rhombohedral Ca4HfNb3N8 in R-3m, no. 166, neutral C in an interstitial position, 32-atom cell, chemical potentials of the pure elements / PBEsol / E_form: 4.17 eV
MgRhSn in F-43m / r2SCAN / volume: 20.0 Å3/atom
P-3m1 TiS2(0001) on Fm-3m PbS(100) / r²SCAN+rVV10 with HSE06 band edges / barrier height for holes going from TiS2 to PbS: -0.586 eV / barrier height for electrons going from PbS to TiS2: -0.415 eV
orthorhombic Li5ReN4 in Pmmn, no. 59 / r2SCAN / energy above hull (E_hull): 0.0 meV per atom / cohesive energy Ec: 4.25 eV per atom / ρ: 4.28 g/cc / E_form (SOC): -0.788 eV per atom
triclinic Hf7TiO16 in P-1, no. 2 / r²SCAN + spin-orbit coupling / VB spin splitting: 0.00 meV / VB spin-splitting coefficient α: 0.00 eV Å / conduction-band spin splitting Δc: 0.00 meV / SOC-induced spin-splitting parameter α (conduction band): 0.00 eV Å
orthorhombic Rb2PbO3 in Cmc21, no. 36 / r2SCAN / valence-band separation Ev1 − Ev2: 0.00 eV
cubic NaTaF6 in Fm-3m, no. 225 / r2SCAN / energy above hull (E_hull): 0.0 meV per atom / cohesive energy Ec: 5.26 eV per atom / ρ: 3.62 g/cc / E_form (SOC): -3.471 eV per atom
orthorhombic Mn2Pd7Au3 in Fmmm, no. 69 / r2SCAN / electric field gradient Vzz at Mn: -0.69 ×10²¹ V/m² / ηQ(Mn): 0.15 / magnitude of CQ(Mn): 5.50 MHz / highest zero-field quadrupole resonance frequency of the Mn nuclei: 1.64 MHz
Cs3(AsF6)F in P4/mbm / r²SCAN+rVV10 / maximum local magnetic moment: 0.20 μB / saturation magnetic polarisation Js: 0.00 T / magnetic energy difference ΔE = E_other − EFM (lowest-energy other order): -1 meV per magnetic atom
cubic NiInSn in F-43m, no. 216 / PBEsol / elastic stiffness constant C44: 40.49 GPa / Poisson's ratio (Voigt–Reuss–Hill average): 0.299 / longitudinal wave speed cL in a polycrystal: 4.258 km s⁻¹ / transverse elastic wave velocity in the polycrystal: 2.281 km s⁻¹ / Debye characteristic temperature from elastic data: 282.9 K
tetragonal LaTaIr2Al in I-4m2, no. 119 / r2SCAN / volume: 19.9 Å3/atom
triclinic Y2Zr2O7 in P-1, no. 2, (102) facet / r2SCAN / surface energy: 0.98 J/m2
cubic HfOSe in P213, no. 198 / r2SCAN / piezoelectric stress coefficient e33 maximized over crystal orientation: 0.45 C/m2 / maximum longitudinal piezoelectric coefficient d33*: 3.5 pC/N / max. shear d coefficient: 6.0 pC/N / absolute value of the hydrostatic piezoelectric modulus dh: 0.0 pC/N / maximum longitudinal piezoelectric voltage coefficient: 22.8 mV m/N / max. coupling kt²: 0.6 %
PaTcGe in Pnma / PBEsol / volume: 18.3 Å3/atom
monoclinic Rb2DyErSe4 in P2/m, no. 10 / r²SCAN+rVV10 shifted to the HSE06 gap / refractive index along c* at a wavelength of 589 nm: 2.31 / refractive index for 589 nm light polarised parallel to the b-axis: 2.46 / refractive index along the a axis at 589 nm: 2.46
rhombohedral Bi8Se3 in R-3m, no. 166 / r²SCAN+rVV10 / NN Bi–Se separation: 2.91 Å / smallest bismuth–bismuth separation d_min: 3.03 Å